| formula | space group | functional | result |
|---|---|---|---|
| LiTlBaBr₄ | P2₁/m | r2SCAN+rVV10 | Tl 6s electron count per atom (filled states) 2.0; occupied Tl 6s band center relative to the valence band maximum -3.17 eV; Tl 6p electron count per atom (filled states) 0.8; Ba 5p electron count per atom (filled states) 6.0; occupied Ba 5p band center relative to the valence band maximum -11.40 eV; Br 4p electron count per atom (filled states) 5.7 |
| Mg₂Zn₄TeSSe₄ | C2/m | r2SCAN | formation energy per atom -0.77 eV atom⁻¹ |